DFT results

[r2SCAN+rVV10] BiS2Tl [P4/nmm]: net magnetization = 0.00 μB per atom
[PET-OMAD, Reuss's bound at 300 K (on a structure that the potential relaxed and DFT didn't)] NbP2 [C2/m]: KR (300 K, MLIP) = 141 GPa
[r²SCAN] CNTaTi [P4/mmm]: volume = 10.3 Å3/atom
[HSE06] Ca4O5Pb [C2/m]: calculated Eg = 3.55 eV